{"compound": "Sc2Rh4GaAl", "space_group": "P4/mmm", "method": "r²SCAN", "Rh-site V_zz [×10²¹ V/m²]": 0.04, "Ga-site V_zz [×10²¹ V/m²]": 0.08, "η_Q(Ga)": 0.00, "Ga quadrupolar coupling magnitude [MHz]": 0.320, "maximum gallium nuclear quadrupole resonance (NQR) frequency [MHz]": 0.160, "Al-site V_zz [×10²¹ V/m²]": -0.03}
{"compound": "Ca3AgGa2", "space_group": "Cmmm", "method": "r²SCAN", "C11 [GPa]": 81.8, "C12 [GPa]": 9.0, "C13 [GPa]": 34.8, "C22 [GPa]": 83.5, "C23 [GPa]": 32.8, "C33 [GPa]": 57.8}